DFT results

We ran DFT-r2SCAN on Li2(BH4)(NH2) in R-3 and found that its electronic permittivity is 2.33, its ionic permittivity is 2.60, its refractive index is 1.53, its birefringence is 0.010, its reflectance below the gap is 0.044 and its electronic polarisability is 6.48 Å³ per formula unit.
We ran DFT-HSE06 on Ca4PSe2Br in P2/m and found that its calculated band gap is 1.6 eV.
When CuMg2GaS4 in Pmn21 is calculated with a fit to the RPA's screening (on r2SCAN's bands), the inverse range of the screening is 1.24 Å⁻¹.
When terlinguaite (Hg2OCl) is calculated with DFT-r2SCAN, the highest phonon frequency is 585 cm-1, the highest longitudinal phonon frequency at gamma is 584 cm-1, the mean phonon frequency is 174 cm-1, the Debye temperature of the mean phonon frequency is 334 K, the widest phonon gap is 75 cm-1 and the zero point energy is 32.4 meV/atom.